Calculated properties

- strontium aluminate (SrAl2O4) (Fd-3m): PET-MAD-S 1.6+D3(BJ) (machine-learned potential) unit cell volume 643.6 Å³, number of atoms in the cell 56